{"formula": "ZnBeSe2", "sg": "Cm", "case": "at 300 K", "xc": "r²SCAN", "ω at 50% κph accumulation [1/cm]": 51, "ω at 90% κph accumulation [1/cm]": 122}
{"formula": "B4O7Pb", "sg": "Pmn2_1", "case": "for T = 300 K", "xc": "r²SCAN", "ω at 50% κph accumulation [1/cm]": 167, "ω at 90% κph accumulation [1/cm]": 446}
{"formula": "skutterudite CeOs4P12", "case": "for T = 600 K", "xc": "r²SCAN", "ω at 50% κph accumulation [1/cm]": 56, "ω at 90% κph accumulation [1/cm]": 151}
{"formula": "AgNa3O2", "sg": "Ibam", "case": "for T = 300 K", "xc": "r²SCAN", "ω at 50% κph accumulation [1/cm]": 60, "ω at 90% κph accumulation [1/cm]": 212}
{"formula": "FeGeMn", "sg": "P-3m1", "case": "for T = 600 K", "xc": "r²SCAN", "ω at 50% κph accumulation [1/cm]": 79, "ω at 90% κph accumulation [1/cm]": 199}
{"formula": "SeTe3Zn4", "sg": "P-43m", "case": "for T = 600 K", "xc": "r2SCAN+rVV10", "ω at 50% κph accumulation [1/cm]": 34, "ω at 90% κph accumulation [1/cm]": 83}
{"formula": "MnNbO4", "sg": "C2/m", "case": "for T = 600 K", "xc": "r2SCAN+U", "ω at 50% κph accumulation [1/cm]": 69, "ω at 90% κph accumulation [1/cm]": 300}
{"formula": "BaLaNbO6Zn", "sg": "P1", "case": "for T = 300 K", "xc": "r²SCAN", "ω at 50% κph accumulation [1/cm]": 48, "ω at 90% κph accumulation [1/cm]": 226}